First-principles data

| Compound | Symmetry | Case | Functional | Result | measured |
|---|---|---|---|---|---|
| CsNb4Cl11 | Pmma | - | DFT-r2SCAN | E above hull 0.0 meV/atom; cohesive energy per atom 4.22 eV atom⁻¹; theoretical density 3.79 g/cm^3 | - |
| C16H17NO4S2 | P-1 | - | r²SCAN+rVV10 | mean C Bader volume 8.7 Å³; mean H Bader volume 6.1 Å³; mean O Bader volume 14.8 Å³; mean N Bader volume 11.2 Å³; mean S Bader volume 28.1 Å³ | - |
| AgMg(SO4)2 | P2_1/c | - | DFT-r2SCAN | net magnetic moment μ 0.00 μB/atom | - |
| GaSe | Pnnm | - | r²SCAN with independent particles and HSE06's gap | spread in the absorption edge across light polarizations 0.37 eV; independent-particle electronic dielectric constant 10.31; photovoltaic efficiency limit for an absorber thickness of 500 nm 14.1 %; α(589 nm) 0.00 per μm | GaSe (phase not stated): electronic permittivity 7 (single crystal, optical dielectric constant) |
| Pd5B | Cm | - | DFT-r2SCAN | mean Pd Bader volume 15.2 Å³; mean B Bader volume 6.3 Å³ | - |
| Sc2AsTe | P6_3/mmc | -3% biaxial strain in the (0001) plane | PET-OMat-S (machine-learned potential) | min. optical phonon freq. at Γ (imag. as negative) 79.20 cm⁻¹ | - |
| layered perovskite Sr2RuO4 | I4/mmm | - | DFT-PBE | computed band gap 0.00 eV | - |
| V5Cr3 | P4/mmm | - | HSE12s | computed band gap 0.00 eV | - |